{"compound": "BaPtGe", "space_group": "P2_13", "method": "r2SCAN+rVV10", "formation energy from the elements [eV/atom]": -1.02}
{"compound": "Gd2Mo3O12", "space_group": "C2/c", "method": "DFT (r2SCAN)", "valence band effective density of states N_v at room temperature [per cm³]": 1.1e+21, "valence-band separation E_v1 − E_v2 within the VBM spin channel [eV]": 0.00, "magnitude of the VBM offset between spin channels [eV]": 0.02}
{"compound": "CrCoPt2(1 0 0) slab", "space_group": "I4/mmm", "system": "5.6 Å film", "method": "optPBE-vdW", "remark": "not the ground state", "electronic density of states near the Fermi level (within about 0.2 eV) [states/eV per atom]": 1.511, "spin polarization near the Fermi level [%]": 12.98, "maximum spin magnetic moment on a single atom [Bohr magnetons]": 3.098}
{"compound": "Y2Pt3Zn", "space_group": "P6_3/mmc", "method": "DFT (r2SCAN)", "V_zz at the Zn nucleus [×10²¹ V/m²]": -5.47, "Zn quadrupolar asymmetry parameter η_Q": 0.00, "unsigned quadrupole coupling constant (QCC) of Zn [MHz]": 16.1, "highest NQR transition frequency for Zn [MHz]": 4.84}